Computed values

- triclinic Ag₃(AsF₆)F₆ in No. 2: DFT-r2SCAN elastic constant (C24) 5.2 GPa, elastic constant (C25) -3.5 GPa, elastic constant (C26) -7.3 GPa, elastic constant (C34) 10.3 GPa, elastic constant (C35) 11.6 GPa, elastic constant (C36) 1.7 GPa
- orthorhombic SnCdS₂ in No. 47: rVV10 formation energy -0.60 eV per atom
- orthorhombic TiTa₅W₆ in No. 71: DFT-r2SCAN width of hyperbolic range 0.00 eV, mean interband ε2 from 800 to 2500 nm 20
- monoclinic PtGeS₄ in No. 12: r2SCAN+rVV10 elastic constant (C11) 36.2 GPa, elastic constant (C12) 16.4 GPa, elastic constant (C13) 18.0 GPa, elastic constant (C22) 180 GPa, elastic constant (C23) 45.4 GPa, elastic constant (C33) 187 GPa
- hexagonal Y₃Mg₃Ir₂Pt (0001) surface in No. 189, Mg₃Ir₂-terminated, with Y₃Pt beneath: DFT-r2SCAN work function 3.63 eV
- orthorhombic Ag₄Au₈Si in No. 25: DFT-r2SCAN colour CIELAB (L*) 92, colour CIELAB (a*) -4, colour CIELAB (b*) 21, colour CIELAB (C*) 21
- rhombohedral BaPt₂Au in No. 166: DFT-PBEsol density 12.13 g/cm³, energy above competing phases 104 meV/atom, states at Fermi level 0.53 per eV per atom
- hexagonal InTa₃Se₆ in No. 189: DFT-PBEsol formation energy -0.79 eV per atom
- B20 RuGe: DFT-r2SCAN lattice constant a 4.854 Å [measured: a = 4.846 Å (FeSi type, x-ray diffraction)]
- rhombohedral Cu₃VSeS₃ in No. 160: DFT-r2SCAN refractive indices for light polarised (across c) 2.655, refractive indices for light polarised (along c) 2.670
- orthorhombic WMnAs₂ in No. 31: r2SCAN+SOC spin magnetisation 0.56 T
- Sr2Pb3 in P4/mbm: PBEsol+SOC plasma energy 3.0 eV, root mean square Fermi speed 0.50 ×10⁶ m/s, states of both spins at Fermi level 0.48 per eV per atom, electron phonon coupling lambda 0.64, transport electron phonon coupling 0.65, phonon energy below which half of the transport coupling lies 4.9 meV
- MgCu2-type SrAl₂: DFT-r2SCAN net magnetic moment 0.00 μB per atom
- amorphous Si–B–C–H (15 at.% Si, 10 at.% B, 43 at.% C and 32 at.% H, 2.327 g/cm3): r2SCAN+rVV10 (remark: a learned potential made the glass) harmonic heat capacity (100 K) 0.170 J/(g K), harmonic heat capacity (150 K) 0.345 J/(g K), harmonic heat capacity (200 K) 0.531 J/(g K), harmonic heat capacity (250 K) 0.715 J/(g K), harmonic heat capacity (300 K) 0.888 J/(g K), harmonic heat capacity (400 K) 1.18 J/(g K)
- BaPt3GeSi in Cmcm: DFT-r2SCAN absorption of a small sphere in water (400 to 700 nm) 16 μm²/μm³, absorption of a small sphere in water (700 to 1350 nm) 8.9 μm²/μm³
- tetragonal Ba₂RhPd₄Sb₃ in No. 115: DFT-r2SCAN field gradient Vzz (Ba) -0.60 ×10²¹ V/m², field gradient's asymmetry (Ba) 0.96, quadrupole coupling size (Ba) 3.42 MHz, highest NQR line (Ba) 1.95 MHz, field gradient Vzz (Rh) 3.70 ×10²¹ V/m², field gradient's asymmetry (Rh) 0.00